Simulation summary

HSE06+D3(BJ) run on HfTaSTe3 [P3m1] finished: cell volume V = 144.9 Å³, number of formula units Z = 1
PET-OMAD-S (machine-learned potential) run on YCu intermetallic [R-3m] finished: cell volume V (hexagonal axes, 6 atoms) = 120.4 Å³, volume per atom = 20.07 Å³
MACE-MPA-0+D3(BJ) (machine-learned potential) run on Ga4AlAs2Sb3 [Cm] finished: cell volume V = 523.5 Å³, number of atoms in the cell = 20
PBEsol run on LiVC2O6 [R-3] finished: cell volume V (hexagonal axes, Z = 3) = 273.8 Å³, volume per atom = 9.125 Å³
PBE run on IrPt2 intermetallic [Immm] finished: cell volume V = 91.42 Å³, number of atoms in the cell = 6
r2SCAN run on samarium cobalt phosphide SmCo2P2 [I4/mmm] finished: cell volume V (Z = 2) = 142.6 Å³, volume per atom = 14.26 Å³
r2SCAN run on thallium nickel sulfide TlNi2S2 [I4/mmm] finished: cell volume V = 183.6 Å³, number of atoms in the cell = 10
MS2 run on antiperovskite Sc3BPb finished: cell volume V (Z = 1) = 102.6 Å³, volume per atom = 20.51 Å³
PET-OMat-S (machine-learned potential) run on ZrTiV3Co intermetallic [R3m] finished: cell volume V (hexagonal axes, Z = 3) = 271.6 Å³
PBE0 run on boron phosphate [Cc] finished: cell volume V = 262.3 Å³, number of formula units Z = 4, volume per atom = 10.93 Å³
r2SCAN run on CsNbB2O6 [Pmn2_1] finished: cell volume V (20 atoms) = 295.6 Å³, volume per atom = 14.78 Å³
PBEsol run on Hf12Te3S [P1] finished: cell volume V = 330.9 Å³, number of atoms in the cell = 16
PBEsol run on Ca4Al4P4CN3 [I4mm] finished: cell volume V = 507.4 Å³, number of formula units Z = 2
r2SCAN run on LiLuO2 [I41/amd] finished: cell volume V (Z = 4) = 189.3 Å³
r2SCAN run on magnesium platinum scandium oxide MgPtSc2O6 [R-3] finished: cell volume V (hexagonal axes, Z = 3) = 341.7 Å³
r2SCAN run on SrCu2Ga8 [I4/mmm] finished: cell volume V (Z = 2) = 396.2 Å³
r2SCAN run on zirconium cobalt platinum silicide Zr2CoPt3Si4 [P-4m2] finished: cell volume V = 155.2 Å³, number of formula units Z = 1
vdW-DF2 run on A15 trichromium silicide finished: cell volume V (8 atoms) = 96.32 Å³
PET-OMat-S+D3(BJ) (machine-learned potential) run on Zn4SnTe4Se [Cm] finished: cell volume V (20 atoms) = 588.0 Å³
WC run on α-gallium nitride finished: cell volume V (4 atoms) = 47.30 Å³, volume per atom = 11.83 Å³
PBE+U run on KFe4F13 [I-4] finished: cell volume V (36 atoms) = 433.4 Å³, volume per atom = 12.04 Å³
PBE run on cubic Laves phase ScFe2 finished: cell volume V (24 atoms) = 336.3 Å³
HSE06+D3(BJ) run on TaNbSn2S4Se4 [P-1] finished: cell volume V = 264.6 Å³, number of formula units Z = 1
HSE06 run on AuAlTe2 [I-42d] finished: cell volume V = 479.7 Å³, number of formula units Z = 4
r2SCAN run on scandium gallium nitride Sc7GaN8 [Cmmm] finished: cell volume V = 357.2 Å³, number of formula units Z = 2
r2SCAN run on strontium cobalt phosphide SrCo2P2 [P3_221] finished: cell volume V (Z = 3) = 241.4 Å³
r2SCAN run on IrRuCu2Al4 intermetallic [P3m1] finished: cell volume V (Z = 1) = 115.2 Å³
r2SCAN run on sodium tantalum niobium oxide Na3TaNb2O6 [P-6m2] finished: cell volume V = 131.2 Å³, number of formula units Z = 1, volume per atom = 10.93 Å³
MS1 run on lithium hydride [R3m] finished: cell volume V (hexagonal axes) = 94.64 Å³, number of formula units Z = 6
r2SCAN run on trizinc diantimonide [Pn-3m] finished: cell volume V = 247.7 Å³, number of atoms in the cell = 10
PBEsol run on hcp yttrium finished: cell volume V (2 atoms) = 62.72 Å³
PBEsol run on Ta2Ag intermetallic [I4/mmm] finished: cell volume V (6 atoms) = 103.5 Å³